First-principles data

Compound; Symmetry; Method; Remark; Result
AgHg; No. 198; PET-OMAD-S (machine-learned potential); -; "cell volume V (Z = 4) 154.1 Å³; volume per atom 19.26 Å³"
Hf2CN; No. 166; PET-OMAD-S (machine-learned potential); -; "cell volume V (hexagonal axes) 141.8 Å³; number of formula units Z 3"
Li3Si; No. 225; r2SCAN meta-GGA; -; cell volume V (Z = 4) 233.0 Å³
CoRh3Ga2; No. 123; r2SCAN meta-GGA; -; cell volume V (6 atoms) 79.74 Å³
La4InGe; No. 11; r2SCAN meta-GGA; -; "cell volume V 383.2 Å³; number of atoms in the cell 12"
alpha-PbO; P4/nmm; rev-vdW-DF2; -; "cell volume V (4 atoms) 81.95 Å³; volume per atom 20.49 Å³"
PtTe4; No. 10; r²SCAN+rVV10; -; cell volume V (5 atoms) 140.4 Å³
PbAtI; Cm; BEEF-vdW; -; cell volume V (Z = 8) 1194 Å³
Sc6Ir7Ga16; No. 225; r2SCAN meta-GGA; -; "cell volume V 1884 Å³; number of atoms in the cell 116"
MoCoNi2; Pmmm; SevenNet-0 (machine-learned potential); not the ground state; "cell volume V (4 atoms) 47.85 Å³; volume per atom 11.96 Å³"
Mn2TiMoO7; Cm; DFT (PBEsol); -; "cell volume V 286.7 Å³; number of formula units Z 2"
TaNO; No. 12; MACE-MPA-0 (machine-learned potential); -; cell volume V (24 atoms) 332.8 Å³
K2GeI2Cl2; No. 139; r²SCAN+rVV10; -; "cell volume V 470.3 Å³; number of atoms in the cell 14; volume per atom 33.59 Å³"
Rb2K2ZrPo4; No. 60; r2SCAN meta-GGA; -; cell volume V (Z = 4) 1710 Å³
Rb2AsAgCl6; No. 225; vdW-DF-cx; -; "cell volume V (Z = 4) 1081 Å³; volume per atom 27.01 Å³"
K2MgSiSe4; No. 121; HSEsol; -; "cell volume V 413.3 Å³; number of formula units Z 2"
Fe5OsBe4Si6; No. 123; r2SCAN meta-GGA; -; cell volume V (Z = 1) 161.3 Å³
In2SbAs; No. 115; DFT (PBE); -; "cell volume V 131.8 Å³; number of formula units Z 1"
LiBF4; C2221; r2SCAN meta-GGA; -; "cell volume V (Z = 4) 310.1 Å³; volume per atom 12.92 Å³"
PdZn3; P-6m2; CHGNet 0.3.0 (machine-learned potential); doubtful: it relaxed to a cell whose proportions differ from the given one's by over 8%; cell volume V (4 atoms) 60.47 Å³
LiAg2; No. 227; DFT (PBEsol); -; "cell volume V 448.5 Å³; number of formula units Z 8"
ScNiZn2; No. 216; r2SCAN meta-GGA; -; cell volume V (16 atoms) 231.5 Å³
Mg2ScO3; No. 71; r2SCAN meta-GGA; -; "cell volume V 120.8 Å³; number of formula units Z 2"
ZrIrPdAl; No. 216; r2SCAN meta-GGA; -; "cell volume V 259.0 Å³; number of formula units Z 4"